At the r²SCAN+SOC level, holes in CaRhF5 (C2/c) (remark: The undoped crystal's own electrons and holes change the coefficient by 10 μV/K or more up to 10¹⁹ per cm³ at 900 K, and the second set's often at heavier doping and lower temperature too. Those values, of which some even have their sign reversed, hang on the gap, and on giving electrons and holes the same relaxation time. r2SCAN usually makes a gap too narrow. HSE06 gives these bands a gap of 3.11 eV; The holes are so heavy that they may hop rather than move in bands, which the calculation assumes) shows a thermopower at 300 K for a doping level of 1e+18 cm⁻³ of 773 μV K⁻¹, a thermopower at 300 K for a doping level of 1e+19 cm⁻³ of 575 μV K⁻¹, a thermopower at 300 K for a doping level of 1e+20 cm⁻³ of 376 μV K⁻¹ and a thermopower at 300 K for a doping level of 1e+21 cm⁻³ of 176 μV K⁻¹.

At the r2SCAN meta-GGA level, Hf4CoAg (P4/mmm) shows a density of states at the Fermi level of 0.54 per eV per atom.

According to PBEsol+DMFT, a (1 0 0) slab of Ta4CoSi (I422) (9.2 Å thick layer) has a max. long-lived d moment (PM state) of 0.152 μ_B, a maximum short-time (τ = 0) d-shell moment of 1.462 μ_B and an effective mass enhancement of 1.071.

According to r²SCAN+U, Cs2PuBr4 (I4/mmm) has a formation energy relative to the convex hull of 6 meV/atom and a mass per unit volume of 4.34 g/cc.

According to r2SCAN meta-GGA, YMgO (Cmce) has a bulk modulus K of 58 GPa.

According to r2SCAN meta-GGA, HfGa7 (Fm-3m) has a second-order elastic constant C11 of 114 GPa, a second-order elastic constant C12 of 65.7 GPa and a second-order elastic constant C44 of 10.3 GPa.

According to r2SCAN meta-GGA, Cu5Au6Zn (P2/m) has a volume per atom of 15 Å³/atom.

At the r²SCAN+SOC level, PtPdPb (C2/m) shows a mean density of states in a window of roughly ±0.2 eV centred on EF of 0.363 states/eV per atom.

At the HSE06 hybrid DFT level, the (11-20) surface of ZrNiGe (P63mc) (6.1 Å film) shows a mean density of states in a window of roughly ±0.2 eV centred on EF of 0.558 states/eV per atom.

At the r²SCAN+rVV10 level, a-La2O3-Y2O3-Al2O3 (18 mol% Y2O3 and 9 mol% Al2O3, balance La2O3) (remark: a learned potential made the glass) shows a cv (harmonic, 500 K) of 0.404 kJ/(kg K) and a cv (harmonic, 600 K) of 0.413 kJ/(kg K).

At the r2SCAN meta-GGA level, Mg4Rh3Pd (I4/mmm) shows a magnesium electric field gradient (Vzz) of -0.20 ×10²¹ V/m², an asymmetry parameter of the electric field gradient at Mg of 0.93, a Mg NQCC (absolute value) of 0.954 MHz, a max. NQR freq. (Mg) of 0.255 MHz, a palladium electric field gradient (Vzz) of 0.67 ×10²¹ V/m² and an asymmetry parameter of the electric field gradient at Pd of 0.00.

According to r2SCAN meta-GGA, Ag3ZnIn (P-1) has a mass per unit volume of 9.44 g/cc, an energy above the lowest-energy combination of other phases of 33 meV/atom, a cohesive energy (E_coh) of 2.51 eV atom⁻¹ and a DOS at the Fermi level of 0.23 per eV per atom.

At the r²SCAN+rVV10 level, a (1 0 1) slab of In3AlSb4 (I-42m) (outermost layer In, subsurface Sb and, on the other side, outermost layer Sb, subsurface In) shows an avg. surface energy γs of 0.83 J/m2 and an average of the principal surface stresses (mean of both faces, tension positive) of 1.6 N/m.

According to r²SCAN, intrinsic part, bands filled at 300 K, Hf3GaC (Cmcm) has an unconventional spin Hall conductivity (r²SCAN, spin polarisation along the spin flow) of 59 ħ/e S/cm and a r2SCAN SHC of -136 ħ/e S/cm.

According to r²SCAN+rVV10, cubic ZnTe(110) covered by orthorhombic SnS(100) has a work of separation (WoS) of 0.26 J/m2, a minimum atom–atom distance between film and substrate of 3.53 angstrom and a potential step due to the interface dipole of -0.10 eV.

According to r2SCAN meta-GGA, In2AlO4 (P-1) has a calculated energy band gap of 0.4 eV.

At the DFT (PBEsol) level, CrRh2 (Pnma) shows a ΘD (elastic) of 522.2 K.

According to HSE06 hybrid DFT, SmBiS3 (Pnma) (remark: 4f levels left out) has a calculated energy band gap of 2.3 eV.

At the SevenNet-l3i5 (machine-learned potential) level, Mg4RhZn (P4/mmm) shows a volume per atom of 18 Å³/atom.

At the r²SCAN+SOC level, holes in CdSiSb2 (I-42d) (remark: The undoped crystal's own electrons and holes change the coefficient by 10 μV/K or more up to 10¹⁹ per cm³ at 900 K, and the second set's often at heavier doping and lower temperature too. Those values hang on the gap, and on giving electrons and holes the same relaxation time. r2SCAN usually makes a gap too narrow. HSE06 gives these bands a gap of 0.84 eV) shows a maximum S²σ/τ at 300 K for abs(S) ≥ 100 μV/K of 3.9 ×10¹⁰ W/(m K² s) and a maximum S²σ/τ at 600 K for abs(S) ≥ 100 μV/K of 16 ×10¹⁰ W/(m K² s).

According to r2SCAN meta-GGA, V2Pt9In (P4/mmm) has a Bader partial charge averaged over V sites of 1.44 e, a Bader partial charge averaged over Pt sites of -0.44 e and a Bader partial charge averaged over In sites of 1.09 e.

According to DFT (PBEsol), AuAg4In (P3m1) has a bulk modulus K of 109 GPa.

At the r2SCAN meta-GGA level, Mg2Pt5Sb (Pbam) shows a volume-normalized absorption cross section of a small nanosphere in water (400–700 nm) of 14 μm²/μm³ and a volume-normalized absorption cross section of a small nanosphere in water (700–1350 nm) of 2.9 μm²/μm³.

According to r2SCAN meta-GGA, Ca2Rh2Sn (P4/mbm) has a volume-normalized absorption cross section of a small nanosphere in water (400–700 nm) of 15 μm²/μm³ and a volume-normalized absorption cross section of a small nanosphere in water (700–1350 nm) of 7.1 μm²/μm³.

According to r2SCAN meta-GGA, MgCdPt2In2 (P-4m2) (+2% biaxial strain parallel to (001), zero out-of-plane strain) has a mean density of states in a window of roughly ±0.2 eV centred on EF of 0.407 states/eV per atom and a mean in-plane stress σ∥ (positive = tensile) of 3.737 GPa.

According to HSE06 hybrid DFT, Na_{Zn} in glassy InGaZnO4 (avg. over sites) (remark: this method failed its lab check; a learned potential made the glass) has a (0/-) defect level above the top of the valence band of 0.84 eV and a (0/-) defect level below the bottom of the conduction band of 1.85 eV.

At the r²SCAN+U level, Zn2V4O9 (C2/c) shows a volume per atom of 10 Å³/atom.

According to r²SCAN+rVV10, Y2CuInSe4 (Cmcm) has an yttrium electric field gradient (Vzz) of 0.52 ×10²¹ V/m², an asymmetry parameter of the electric field gradient at Y of 0.43, a copper electric field gradient (Vzz) of 2.27 ×10²¹ V/m², an asymmetry parameter of the electric field gradient at Cu of 0.85, a Cu NQCC (absolute value) of 12.1 MHz and a max. NQR freq. (Cu) of 6.74 MHz.

According to r2SCAN meta-GGA, Pt2AgIn2 (P4/mbm) has a volume-normalized absorption cross section of a small nanosphere in water (400–700 nm) of 20 μm²/μm³ and a volume-normalized absorption cross section of a small nanosphere in water (700–1350 nm) of 5.8 μm²/μm³.

At the HSE06 hybrid DFT level, a (1 0 1) slab of Mg4Pd5Cu (P4/mmm) (12.3 Å thick layer) (remark: doubtful: it includes the strain energy of another functional's geometry) shows a surface energy per unit area of 1.5 J/m2.

According to r²SCAN+rVV10 with HSE06 band edges, Te_Si in Cu2SiTe3 (Cc) (remark: further charges may be stable) has a (0/-) defect level above the top of the valence band of 0.52 eV and a (0/-) defect level below the bottom of the conduction band of 0.35 eV.

According to a learned potential, amorphous Si81Y19 oxynitride with 34% N has a ρ_mass of 3.148 g/cc, a number density of 77.153 atoms/nm³ and a mean coordination of the cations of 4.452.